First-principles data

According to r²SCAN, BaAg2SnS2Se2 (space group #5) has a conventional cell volume of 431.9 Å³ and a number of atoms in the cell of 16.
At the GGA-PBE level, HoAu3 (space group #139) shows a unit cell volume of 160.5 Å³, a number of atoms in the cell of 8 and a volume per atom of 20.06 Å³.
According to r²SCAN, Cr3CP (space group Cmcm) has a unit cell volume of 225.6 Å³ and a number of formula units Z of 4.
At the GGA-PBEsol level, In6N5P (space group #156) shows a conventional cell volume (12 atoms) of 202.6 Å³.
According to GGA-PBEsol, MgLi2SnTe4 (space group I-4) has a unit-cell volume (Z = 2) of 515.0 Å³.
At the HSE06 level, Sr2AsI (space group #166) shows a unit cell volume (hexagonal axes, 12 atoms) of 435.7 Å³.
According to r2SCAN+rVV10, RbLi2Sc3O6 (space group #160) has a unit cell volume (hexagonal axes, Z = 3) of 412.9 Å³ and a volume per atom of 11.47 Å³.
At the r²SCAN level, NbWIrPt (space group #47) shows a unit-cell volume of 61.88 Å³, a number of atoms in the cell of 4 and a volume per atom of 15.47 Å³.
At the r²SCAN level, RuBC (space group #11) shows a unit cell volume of 106.8 Å³ and a number of atoms in the cell of 12.
At the r²SCAN level, Ca5NiCd4 (space group #2) shows a volume of the unit cell (Z = 2) of 558.2 Å³ and a volume per atom of 27.91 Å³.
At the r²SCAN level, CaFe2O4-type BaGd2O4 shows a unit cell volume of 452.2 Å³, a number of formula units Z of 4 and a volume per atom of 16.15 Å³.
According to r2SCAN+U, KMn2(PO4)3 (space group #198) has a cell volume V (72 atoms) of 869.8 Å³ and a volume per atom of 12.08 Å³.